Calculated properties

Crystal & Space group & System & Theory & Remark & Result \\
\hline
Ge2 O13 Rb3 U3 & P6̄2c, no. 190 & - & HSE & - & electronic permittivity 3.53; refractive index 1.88; birefringence 0.070; reflectance below the gap 0.093; electronic polarisability 38.8 Å³ per formula unit \\
Ca3 Cu3 Ga8 & C2/m, no. 12 & - & r²SCAN & - & reflectance (450 nm) 60 %; reflectance (550 nm) 64 %; reflectance (633 nm) 68 %; reflectance (650 nm) 69 % \\
Ir1 O6 Rh1 Sr2 & C2/m, no. 12 & - & HSE & - & calculated gap of one spin 3.35 eV \\
Cu3 Sc3 Zr2 & Immm, no. 71 & - & r²SCAN & metallic, and in good metals electrons carry most of the heat & bulk over shear modulus 2.33; longitudinal sound speed 5.09 km/s; transverse sound speed 2.66 km/s; mean sound speed 2.97 km/s; Debye temperature 334 K; minimum lattice thermal conductivity 0.82 W/(m K) \\
Br2 H1 Y1 & P6₃/mmc, no. 194 & (0001) plane strained biaxially by -1.2% & PET-MAD-S 1.6+D3(BJ) (machine-learned potential) & without LO-TO splitting & top optical phonon 1224 cm⁻¹ \\
SrYbI4 & P2/m & - & r2SCAN shifted to the HSE06 gap + SOC & - & calculated onset above band gap 0.01 eV; onset of direct absorption at 10 per μm 6.74 eV; direct absorption at 589 nm 0.00 per μm; efficiency of an ideal solar cell 0.5 μm thick by direct absorption 11.2 % \\
clathrate-I Ba₄Au₃Ge₂₀ & - & - & r²SCAN & - & electrons per atom (filled shells, Ge 4p) 2.9; band centre from the Fermi level (filled shells, Ge 4p) -3.40 eV \\
Ag4 Cu2 La3 & C2/m, no. 12 & - & r²SCAN & - & calculated band gap 0.0 eV \\